Calculated properties

* monoclinic SbS2 (C2/m): BEEF-vdW mean atomic volume 26.1 Å3/atom
* orthorhombic ordered MoSi0.5Ge1.5 (Amm2): WC mean atomic volume 14.5 Å3/atom
* orthorhombic FrAgS (Cmcm): PET-MAD-S 1.6+D3(BJ) (machine-learned potential) mean atomic volume 37.6 Å3/atom
* orthorhombic Mg3Pd5 (Cmmm): r2SCAN mean atomic volume 15.4 Å3/atom